{"compound": "tetragonal Zr4Ir4FeCoNi2Al4", "space_group": "I-42m", "method": "DFT-LDA", "remark": "another spin order may be lower", "magnetic moment per formula unit [μB]": 1.03}
{"compound": "hexagonal Ni2Ga", "space_group": "P6_3/mmc", "method": "r2SCAN meta-GGA", "magnetic moment per formula unit [μB]": 0.00}
{"compound": "YAg3", "space_group": "Pmmn", "method": "r2SCAN meta-GGA", "magnetic moment per formula unit [μB]": 0.00}
{"compound": "monoclinic C8H4Cl2CuN2S4", "space_group": "C2/m", "method": "r2SCAN+rVV10", "magnetic moment per formula unit [μB]": 0.99}
{"compound": "Bi2Se3", "space_group": "P21/m", "method": "HSE06+D3", "magnetic moment per formula unit [μB]": 0.00}
{"compound": "Cs3FeSe2I2", "space_group": "Immm", "method": "r2SCAN+rVV10", "magnetic moment per formula unit [μB]": 0.00}
{"compound": "orthorhombic CrGaSe3", "space_group": "Cmc2_1", "method": "sX-LDA", "remark": "other calculations of this phase find no net moment", "magnetic moment per formula unit [μB]": 3.0}
{"compound": "orthorhombic LiAlSi5", "space_group": "Cmc2_1", "method": "r2SCAN meta-GGA", "magnetic moment per formula unit [μB]": 0.00}
{"compound": "RbLuZnSe3", "space_group": "Cmcm", "method": "r2SCAN+rVV10", "magnetic moment per formula unit [μB]": 0.00}
{"compound": "U4CoPt3Sn2", "space_group": "Amm2", "method": "r2SCAN+SOC", "remark": "doubtful; another spin order may be lower", "magnetic moment per formula unit [μB]": 7.60}
{"compound": "Ti2GeN", "space_group": "P63/mmc", "method": "DFT (PBEsol)", "magnetic moment per formula unit [μB]": 0.00}
{"compound": "tetragonal K3NpO2F5", "space_group": "I4_1/amd", "method": "r2SCAN+U", "magnetic moment per formula unit [μB]": 1.00}
{"compound": "orthorhombic ReTiMo2Te8", "space_group": "Pmm2", "method": "r2SCAN meta-GGA", "remark": "another spin order may be lower", "magnetic moment per formula unit [μB]": 0.75}
{"compound": "infinite-layer YNiO2", "method": "optPBE-vdW", "remark": "doubtful", "magnetic moment per formula unit [μB]": 0.18}
{"compound": "monoclinic RuV2NbO8", "space_group": "C2/m", "method": "DFT (PBE)", "remark": "another spin order may be lower", "magnetic moment per formula unit [μB]": 0.95}
{"compound": "NbMo2CrN2", "space_group": "P4mm", "method": "r2SCAN meta-GGA", "remark": "doubtful; another spin order may be lower", "magnetic moment per formula unit [μB]": 2.16}